First-principles data

Q: What does r2SCAN meta-GGA give for LaCoAsN (#129)?
A: The absorption of a small sphere in water (400 to 700 nm) is 9.6 μm²/μm³ and the absorption of a small sphere in water (700 to 1350 nm) is 7.5 μm²/μm³.

Task: estimate the r2SCAN meta-GGA result for NaAlGe (P4/nmm).
Answer: absorption of a small sphere in water (400 to 700 nm) 3.0 μm²/μm³ and absorption of a small sphere in water (700 to 1350 nm) 0.77 μm²/μm³

Q: What does r2SCAN meta-GGA give for Mg4RhZn3 (P4/mmm)?
A: The absorption of a small sphere in water (400 to 700 nm) is 13 μm²/μm³ and the absorption of a small sphere in water (700 to 1350 nm) is 2.3 μm²/μm³.

Q: What does r2SCAN meta-GGA give for TiNiCu2 (#216)?
A: The absorption of a small sphere in water (400 to 700 nm) is 13 μm²/μm³ and the absorption of a small sphere in water (700 to 1350 nm) is 6.4 μm²/μm³.

Q: What does r2SCAN meta-GGA give for Mg2Rh5InB2 (#127)?
A: The absorption of a small sphere in water (400 to 700 nm) is 18 μm²/μm³ and the absorption of a small sphere in water (700 to 1350 nm) is 7.1 μm²/μm³.

Task: estimate the r2SCAN meta-GGA result for Cu5AgAu4 (P4/mmm).
Answer: absorption of a small sphere in water (400 to 700 nm) 31 μm²/μm³ and absorption of a small sphere in water (700 to 1350 nm) 1.2 μm²/μm³

Q: What does r²SCAN+rVV10 give for Y6SnTe3S2 (C2/m)?
A: The absorption of a small sphere in water (400 to 700 nm) is 19 μm²/μm³ and the absorption of a small sphere in water (700 to 1350 nm) is 12 μm²/μm³.

Task: estimate the r2SCAN meta-GGA result for MgCoAl3 (#62).
Answer: absorption of a small sphere in water (400 to 700 nm) 13 μm²/μm³ and absorption of a small sphere in water (700 to 1350 nm) 4.4 μm²/μm³

Q: What does r2SCAN meta-GGA give for MgHf2In5 (Pbam)?
A: The absorption of a small sphere in water (400 to 700 nm) is 13 μm²/μm³ and the absorption of a small sphere in water (700 to 1350 nm) is 6.1 μm²/μm³.

Task: estimate the r2SCAN meta-GGA result for Y2Pt2Zn (#71).
Answer: absorption of a small sphere in water (400 to 700 nm) 25 μm²/μm³ and absorption of a small sphere in water (700 to 1350 nm) 5.3 μm²/μm³

Task: estimate the r2SCAN meta-GGA result for LaRh2Al2 (#139).
Answer: absorption of a small sphere in water (400 to 700 nm) 19 μm²/μm³ and absorption of a small sphere in water (700 to 1350 nm) 5.5 μm²/μm³

Q: What does r2SCAN meta-GGA give for TiMoZn2 (P4/mmm)?
A: The absorption of a small sphere in water (400 to 700 nm) is 10 μm²/μm³ and the absorption of a small sphere in water (700 to 1350 nm) is 4.5 μm²/μm³.